Calculated properties

- HfGe (space group Pnma, orthorhombic): DFT-r2SCAN volume of the unit cell 145.5 Å³, number of formula units Z 4, volume per atom 18.19 Å³
- Re₄CoOs₂Ir (space group Amm2, orthorhombic): DFT-r2SCAN volume of the unit cell (16 atoms) 221.8 Å³
- defect chalcopyrite CdAl2Se4 (space group I-4): r2SCAN+rVV10 volume of the unit cell (Z = 2) 357.4 Å³
- AuVSe3 (space group P21/m): r2SCAN+rVV10 volume of the unit cell (Z = 4) 459.0 Å³